{"formula": "Hf3Si4C3Ge4", "sg": "R3m", "xc": "rVV10", "volume of the conventional unit cell (hexagonal axes) [Å³]": 731.9, "number of atoms in the cell": 42}
{"formula": "LaHfNi2Ge2", "sg": "P-3m1", "xc": "DFT-PBEsol", "volume of the conventional unit cell (6 atoms) [Å³]": 106.4}